DFT results

DFT (PBEsol) run on SrIn2Se4 [I422], on the lattice of CaIn2Se4 finished: wavenumber of the lowest-lying optical phonon at the Brillouin zone centre (negative if imaginary) = 43.23 cm⁻¹, average high-frequency dielectric constant = 7.867, directionally averaged long-wavelength refractive index = 2.805, birefringence Δn (ne − no) = 0.464
PET-OMat-S (machine-learned potential) run on AgK2RbO2 [I4/mmm, #139] finished: wavenumber of the lowest-lying optical phonon at the Brillouin zone centre (negative if imaginary) = 38.66 cm⁻¹
r2SCAN meta-GGA run on Bi2CuRuO6 [R3, #146], 6 GPa (remark: not the ground state; doubtful) finished: wavenumber of the lowest-lying optical phonon at the Brillouin zone centre (negative if imaginary) = 96.27 cm⁻¹
HSE06 hybrid DFT run on LaBrClI [Pm, #6], strained +2.25% in shear between [100] and [010] finished: wavenumber of the lowest-lying optical phonon at the Brillouin zone centre (negative if imaginary) = 58.22 cm⁻¹
HSE06 hybrid DFT run on K2TeS2 [Cmc21, #36] finished: wavenumber of the lowest-lying optical phonon at the Brillouin zone centre (negative if imaginary) = 53.08 cm⁻¹
DFT (PBEsol) run on orthorhombic tridymite (SiO2) [C2221, #20], uniaxial [100] strain of -0.8% finished: wavenumber of the lowest-lying optical phonon at the Brillouin zone centre (negative if imaginary) = 48.32 cm⁻¹
MACE-MPA-0+D3(BJ) (machine-learned potential) run on F [Cmce, #64] (remark: doubtful: it relaxed to a cell whose proportions differ from the given one's by over 8%) finished: wavenumber of the lowest-lying optical phonon at the Brillouin zone centre (negative if imaginary) = 24.38 cm⁻¹
r2SCAN meta-GGA run on Al4PAs3 [R3m, #160], ε_biax = -1% in the (0001) plane finished: wavenumber of the lowest-lying optical phonon at the Brillouin zone centre (negative if imaginary) = 64.27 cm⁻¹, directionally averaged lattice thermal conductivity κL at 300 K = 60.80 W/(m·K), κL perpendicular to c at 300 K = 67.81 W/(m·K), lattice thermal conductivity (κxx + κyy + κzz)/3 at 300 K with one isotope per element = 60.80 W/(m·K)
PET-OMAD-S (machine-learned potential) run on Sr2CaSb2 [P-3m1, #164] finished: wavenumber of the lowest-lying optical phonon at the Brillouin zone centre (negative if imaginary) = 67.61 cm⁻¹
PET-OMat-S (machine-learned potential) run on hcp Ag [P63/mmc, #194], strained +4.5% in shear between [0001] and [11-20] finished: wavenumber of the lowest-lying optical phonon at the Brillouin zone centre (negative if imaginary) = 62.36 cm⁻¹
PET-OMat-S (machine-learned potential) run on MgZn4Se3Te2 [R3m] finished: wavenumber of the lowest-lying optical phonon at the Brillouin zone centre (negative if imaginary) = 31.25 cm⁻¹
DFT (PBEsol) run on Hf2ZrGeO8 [I-4] finished: wavenumber of the lowest-lying optical phonon at the Brillouin zone centre (negative if imaginary) = 111.2 cm⁻¹
MACE-MPA-0 (machine-learned potential) run on Sc3SbBi2 [P-3m1, #164] finished: wavenumber of the lowest-lying optical phonon at the Brillouin zone centre (negative if imaginary) = 69.82 cm⁻¹
r2SCAN meta-GGA run on Ga2BaSe2Te2 [Cccm, #66] finished: wavenumber of the lowest-lying optical phonon at the Brillouin zone centre (negative if imaginary) = 29.10 cm⁻¹, average high-frequency dielectric constant = 6.265, directionally averaged long-wavelength refractive index = 2.503
DFT (PBEsol) run on CoIr2Ru2 [Immm, #71] finished: wavenumber of the lowest-lying optical phonon at the Brillouin zone centre (negative if imaginary) = 117.9 cm⁻¹
DFT-LDA run on Al2Y [P6/mmm, #191], ε_biax = -1% in the (0001) plane finished: wavenumber of the lowest-lying optical phonon at the Brillouin zone centre (negative if imaginary) = 150.9 cm⁻¹